First-principles data

compound & space group & system & functional & remark & result \\
\hline
the interface of TaSi2(10-10) on Si(001) & - & - & HSE & an idealized interface; the same calculation in r2SCAN failed its lab check & electron Schottky barrier height 0.58 eV; p-type Schottky barrier height 0.57 eV \\
SrZrF6 & Cmme & interstitial F & r2SCAN with HSE06 band edges & - & PL band width W(300 K) for electron capture by the 0 state 0.87 eV \\
Hf$_{2}$Ta$_{2}$Pd & I4/mmm & - & r²SCAN & - & abs(C$_{Q}$) for Ta 1396 MHz; highest pure quadrupole resonance frequency of tantalum 299 MHz; principal component of the electric field gradient at the palladium site -9.46 ×10²¹ V/m²; quadrupole asymmetry parameter for palladium 0.00; abs(C$_{Q}$) for Pd 151 MHz; highest pure quadrupole resonance frequency of palladium 45.3 MHz \\
La$_{2}$Pt$_{3}$GeSi$_{4}$ & P$\bar{4}$m2 & - & r²SCAN & - & optical dielectric constant (real part, 633 nm) 1.2; absorptive part ε$_{2}$ of the complex permittivity for 633 nm light 20 \\
Ca$_{7}$Ga$_{3}$N$_{2}$ & Cmmm & - & r²SCAN & - & Ga 4s PDOS per atom integrated over occupied states 1.5; band center ε_4s − E$_{F}$ of occupied Ga states -5.56 eV; Ga 4p PDOS per atom integrated over occupied states 3.0; band center ε_4p − E$_{F}$ of occupied Ga states -1.00 eV; N 2p PDOS per atom integrated over occupied states 4.9; band center ε_2p − E$_{F}$ of occupied N states -1.97 eV \\
Sc$_{2}$ZrMo$_{2}$C$_{5}$ & R3m & - & isotropic Eliashberg theory in PBEsol & - & superconducting T$_{c}$ within the isotropic approximation to Eliashberg theory 17.6 K \\
Pb$_{4}$S$_{3}$O$_{5}$ & P1 & - & r²SCAN & doubtful: the cell and its end members may not have kept one structure & energy of mixing ΔE$_{mix}$ (reference states: PbO$_{2}$ and PbS$_{2}$, both in space group Pbcn) 237.3 meV atom⁻¹ \\
Rb$_{2}$MnSnBr$_{6}$ & Fm$\bar{3}$m & - & r2SCAN+U+rVV10 & - & principal component of the electric field gradient at the rubidium site 0.00 ×10²¹ V/m²; principal component of the electric field gradient at the manganese site 0.00 ×10²¹ V/m²; principal component of the electric field gradient at the tin site -0.23 ×10²¹ V/m²; quadrupole asymmetry parameter for tin 0.00; principal component of the electric field gradient at the bromine site 21.1 ×10²¹ V/m²; quadrupole asymmetry parameter for bromine 0.00 \\